Computed values

Zr2Cu2SiGeAs2 (space group P-4m2) was studied in PET-OMat-S (machine-learned potential), where its unit-cell volume equals 132.3 Å³ and its number of formula units Z equals 1.
tetragonal GaAl₂P₂As (space group I4̄m2, tetragonal) was studied in PBEsol+D3(BJ), where its unit-cell volume equals 249.8 Å³, its number of atoms in the cell equals 12 and its volume per atom equals 20.82 Å³.
tetragonal Co₅Pt₃Ni₂ (space group P4/mmm, tetragonal) was studied in EAM (force field), where its unit-cell volume equals 121.2 Å³, its number of formula units Z equals 1 and its volume per atom equals 12.12 Å³.
Within optPBE-vdW, hexagonal LaB₂C₆ (space group P6/mmm, hexagonal) is found to have a unit-cell volume (9 atoms) of 110.3 Å³ and a volume per atom of 12.26 Å³.
Within r²SCAN, trigonal Nb₆CN₂ (space group P312, trigonal) is found to have a unit-cell volume (Z = 1) of 122.6 Å³.
tetragonal TbNiBN (space group P4/nmm, tetragonal) was studied in r²SCAN, where its unit-cell volume (Z = 2) equals 91.60 Å³.
Within optB86b-vdW, cubic ordered Mg₀.₅Zn₀.₅Sr (space group Fm3̄m, cubic) is found to have a unit-cell volume (16 atoms) of 512.4 Å³.
cubic CuGaAl (space group F4̄3m, cubic) was studied in mBEEF, where its unit-cell volume equals 186.8 Å³ and its number of formula units Z equals 4.
Within rev-vdW-DF2, hexagonal CsScI₃ (space group P6₃/mmc, hexagonal) is found to have a unit-cell volume of 391.4 Å³ and a number of formula units Z of 2.
Within r²SCAN+rVV10, rhombohedral Tl₂Lu₂SnS₅ (space group R3m, rhombohedral) is found to have a unit-cell volume (hexagonal axes) of 743.7 Å³ and a number of formula units Z of 3.
Within r²SCAN, monoclinic ordered ZnSiSb₀.₅As₁.₅ (space group C2, monoclinic) is found to have a unit-cell volume of 365.9 Å³ and a number of atoms in the cell of 16.
trigonal Cr₃SnC₆SbTe₂ (space group P3m1, trigonal) was studied in r²SCAN, where its unit-cell volume equals 246.1 Å³ and its number of formula units Z equals 1.
Within r²SCAN, trigonal Th₅Be₄Ga₂Si₅ (space group P3̄m1, trigonal) is found to have a unit-cell volume of 628.5 Å³, a number of atoms in the cell of 32 and a volume per atom of 19.64 Å³.
triclinic TiW₇O₁₆ (space group P1, triclinic) was studied in r²SCAN, where its unit-cell volume equals 241.8 Å³, its number of atoms in the cell equals 24 and its volume per atom equals 10.08 Å³.
tetragonal PbCaHf₂O₆ (space group P4/mmm, tetragonal) was studied in MACE-MPA-0 (machine-learned potential), where its unit-cell volume equals 140.7 Å³ and its number of formula units Z equals 1.
tetragonal Hf₅Sn₃H₈ (space group P4/mmm, tetragonal) was studied in r²SCAN, where its unit-cell volume equals 413.1 Å³, its number of atoms in the cell equals 32 and its volume per atom equals 12.91 Å³.
Ta3Ni2Al4 (space group C222) was studied in PBEsol, where its unit-cell volume (Z = 2) equals 273.6 Å³.
Within PBE0, hP12-tungsten diboride (space group P6₃/mmc, hexagonal) is found to have a unit-cell volume (Z = 4) of 108.7 Å³.
Pb2CdSnTe4 (space group R3m) was studied in PBEsol, where its unit-cell volume (hexagonal axes, Z = 3) equals 747.3 Å³ and its volume per atom equals 31.14 Å³.
Within HSE06, monoclinic InMnF₃ (space group C2/m, monoclinic) (remark: not the ground state) is found to have a unit-cell volume of 377.5 Å³ and a number of atoms in the cell of 20.
Within r²SCAN, rhombohedral CsRb₂Ga₃F₁₂ (space group R3̄m, rhombohedral) is found to have a unit-cell volume (hexagonal axes) of 877.5 Å³ and a number of formula units Z of 3.
Within r²SCAN, rhombohedral GaBiS₂ (space group R3̄m, rhombohedral) is found to have a unit-cell volume (hexagonal axes) of 285.4 Å³ and a number of atoms in the cell of 12.
Within PET-OMAD-S+D3(BJ) (machine-learned potential), orthorhombic CsCNS (space group Pnma, orthorhombic) is found to have a unit-cell volume (Z = 4) of 383.9 Å³ and a volume per atom of 23.99 Å³.
Within PET-OMAD-S (machine-learned potential), cubic distrontium silicide is found to have a unit-cell volume (Z = 4) of 426.2 Å³ and a volume per atom of 35.52 Å³.
orthorhombic HfZr₂NiRh₂Al₃ (space group Amm2, orthorhombic) was studied in r²SCAN, where its unit-cell volume (18 atoms) equals 298.6 Å³ and its volume per atom equals 16.59 Å³.
Within PBEsol, cubic RuPtMn₂ (space group F4̄3m, cubic) (remark: not the ground state; doubtful) is found to have a unit-cell volume (Z = 4) of 214.4 Å³ and a volume per atom of 13.40 Å³.
Mg3PbF8 (space group Pm-3m) was studied in PBE, where its unit-cell volume equals 148.0 Å³, its number of formula units Z equals 1 and its volume per atom equals 12.33 Å³.
Within r²SCAN, cubic LuIr₇ (space group Fm3̄m, cubic) is found to have a unit-cell volume of 477.4 Å³ and a number of formula units Z of 4.
Within r²SCAN, rhombohedral Ba₄CaTe₅ (space group R3̄m, rhombohedral) is found to have a unit-cell volume (hexagonal axes) of 1247 Å³ and a number of formula units Z of 3.
trigonal BiMg₂ZnTe₅ (space group P3m1, trigonal) was studied in rev-vdW-DF2, where its unit-cell volume equals 301.7 Å³ and its number of atoms in the cell equals 9.
Within PBEsol, tetragonal KTlH₂Cl₄ (space group I422, tetragonal) is found to have a unit-cell volume (16 atoms) of 375.2 Å³.
ZnBi2 (space group P6/mmm) was studied in SevenNet-0 (machine-learned potential) (remark: doubtful: it relaxed to a cell whose proportions differ from the given one's by over 8%), where its unit-cell volume (3 atoms) equals 89.43 Å³.